Computed values

PET-OMat-S (machine-learned potential) predicts that MgNi2 in Pnma has a K_0 of 119 GPa.
PET-OMat-S (machine-learned potential) predicts that LaScNi₂Si₂ (lanthanum scandium nickel silicide) in P-3m1 has a K_0 of 106 GPa.
r2SCAN+rVV10 predicts that CaMnB₂O₆ in R-3 has a K_0 of 144 GPa.
MACE-MPA-0 (machine-learned potential) predicts that BaB₂ZrS₃O₃ in P1 has a K_0 of 59 GPa.